Computed values

Calculations on Y₂CdH₂ in I4/mmm (wavelength: 633, thickness: 10) with DFT (r2SCAN) yield a color coordinate b* of -5, a chroma C* of 5, a solar absorption efficiency of a flat surface of 53 %, a luminous transmittance T_lum at a film thickness of 10 nm of 33 % and a spectral width of the hyperbolic region of 0.00 eV. With vdW-DF-cx, we obtain for TaNbN₂ in P4/mmm a calculated electronic band gap of 0.00 eV. With DFT (r2SCAN), we obtain for Au₂PdIn in P3m1 a near-Fermi-level density of states (DOS, window half-width ≈ 0.2 eV) of 0.343 states/eV per atom. Calculations on Lu₄Ni₄Pb₃ in Immm with r²SCAN+rVV10 yield a mass density of 11.65 g/cm³, a cohesive energy of the solid of 4.74 eV/atom and a density of states at the Fermi level of 0.543 per eV per atom. With DFT (r2SCAN), we obtain for GdNbH₈ in C2/c a degree of spin polarisation of a current flowing in the best direction of 0.0 %, a largest altermagnetic splitting between spin-up and spin-down bands of 0.00 eV, a mean altermagnetic spin-splitting energy ⟨ΔE⟩ of 0.000 eV and an energy of the lowest non-altermagnetic order relative to the lowest altermagnetic order of -0.9 meV per magnetic atom. With a learned potential, quasi-harmonic to first order, on a structure that the potential relaxed and DFT didn't, we obtain for Zr3Mo2Ga3B in P63/mcm a MLIP-predicted CLTE at T = 300 K, averaged over the three axes of 6.9 ×10⁻⁶ K⁻¹, a MLIP-predicted mean CLTE, 300 K to 1000 K of 7.4 ×10⁻⁶ K⁻¹, a Grüneisen parameter γ at 300 K (MLIP) of 1.45, a (∂P/∂T)_V at 300 K from a machine-learned interatomic potential of 3.33 MPa/K, an αa(300 K) from a machine-learned interatomic potential of 7.8 ×10⁻⁶ K⁻¹ and a MLIP-predicted axial thermal expansion coefficient αb at 300 K of 7.8 ×10⁻⁶ K⁻¹. Calculations on PaIO₆ in R-3 with DFT-PBEsol yield a mass density of 6.04 g/cm³. Calculations on BaAu₂SiSe₄ in I222 with r²SCAN+rVV10 yield a magnetic moment of 0.00 μ_B/atom.